First-principles data

formula	space group	functional	remark	result
cubic Hf₃O₈Sn	P-43m, cubic	DFT-LDA	-	unit cell volume 127.5 Å³; number of formula units Z 1
tetragonal BaHfO₆SnSr	P4₂/m, tetragonal	SevenNet-l3i5 (machine-learned potential)	-	unit-cell volume 286.7 Å³; number of atoms in the cell 20; volume per atom 14.34 Å³
m-LaNbO₄	-	r2SCAN+U	-	cell volume V (Z = 4) 335.8 Å³; volume per atom 13.99 Å³
chalcopyrite P₂SiZn	-	HSE	-	volume of the unit cell (Z = 4) 304.6 Å³
Si	-	GGA-PBE	-	cell volume (8 atoms) 164.1 Å³
orthorhombic La₃NO₂	Fddd, orthorhombic	r²SCAN	-	unit cell volume 1683 Å³; number of atoms in the cell 96
monoclinic S₃SeZn₄	Pm, monoclinic	r²SCAN	-	unit-cell volume 325.0 Å³; number of atoms in the cell 16
tetragonal Al₆CoCuPt₄	I4/mmm, tetragonal	r²SCAN	-	unit-cell volume (24 atoms) 327.6 Å³
LuIrAl	P-62m	N12	-	unit cell volume (Z = 3) 162.3 Å³
InGaSb2	P3m1	GGA-PBEsol	-	conventional cell volume 126.3 Å³; number of formula units Z 1
cubic Cl₆Cs₂GaTl	Fm-3m, cubic	r2SCAN+rVV10	-	conventional cell volume 1226 Å³; number of atoms in the cell 40; volume per atom 30.64 Å³
Pt2SSe3	P-1	optB88-vdW	doubtful: it relaxed to a cell whose proportions differ from the given one's by over 8%	volume of the conventional unit cell 258.9 Å³; number of formula units Z 2
tetragonal PZnZr₄	P4/mcc, tetragonal	r²SCAN	-	unit cell volume (Z = 2) 231.1 Å³
orthorhombic Ag₄BaHf	Pmma, orthorhombic	r²SCAN	-	unit cell volume (72 atoms) 1779 Å³
orthorhombic As₃Ga₄P	Pmm2, orthorhombic	PET-OMat-S (machine-learned potential)	-	unit cell volume 184.3 Å³; number of formula units Z 1; volume per atom 23.04 Å³
alpha-Ti	P6₃/mmc, hexagonal	GGA-PBE	-	conventional cell volume 34.72 Å³; number of atoms in the cell 2